First-principles data

Ag$_{2}$F(10$\bar{1}$0) on top of InGaP$_{2}$(100) [zincblende (110)] was studied in r2SCAN+rVV10 with HSE06 band edges (remark: this method failed a lab check: a barrier's change between two metals on one substrate), where its n-type barrier height equals 1.21 eV and its p-type barrier height equals 0.57 eV.
Pd$_{5}$B$_{2}$/GaN(0001) was studied in r2SCAN with HSE06 band edges (remark: this method failed its lab check), where its n-type barrier height equals 1.22 eV and its p-type barrier height equals 1.93 eV.
Within r2SCAN+rVV10 with HSE06 band edges, a film of Rh(001) on Al$_{2}$O$_{3}$(0001) (corundum structure) is found to have an n-type barrier height of 5.48 eV.
Within r2SCAN+rVV10 with HSE06 band edges, MoN(10$\bar{1}$0) on top of BeTe(100) (remark: this method failed a lab check: a barrier's change between two metals on one substrate) is found to have an n-type barrier height of 1.79 eV and a p-type barrier height of 0.591 eV.
NbAu$_{2}$(10$\bar{1}$0) on top of Ag$_{2}$GeS$_{3}$(100) was studied in r2SCAN+rVV10 with HSE06 band edges (remark: this method failed a lab check: a barrier's change between two metals on one substrate), where its n-type barrier height equals 0.61 eV and its p-type barrier height equals 1.01 eV.
ThNi$_{2}$(0001) on top of MgO(100) was studied in r2SCAN+rVV10 with HSE06 band edges (remark: this method failed a lab check: a barrier's change between two metals on one substrate), where its n-type barrier height equals 3.38 eV and its p-type barrier height equals 3.32 eV.
Within r2SCAN meta-GGA, H as an interstitial at the interface of Pt(001) on GaAs(001) (1.56×10¹⁴ per cm²) (remark: an idealized interface; this method failed its lab check on Si and Ge) is found to have a Φ$_{Bn}$ of 0.58 eV and a hole barrier height of 0.38 eV.
Within r2SCAN+rVV10 with HSE06 band edges, TaN(10$\bar{1}$0) (P$\bar{6}$m2) on top of ZnSnSb$_{2}$(100) (remark: this method failed a lab check: a barrier's change between two metals on one substrate) is found to have an n-type barrier height of 0.47 eV and a p-type barrier height of -0.11 eV.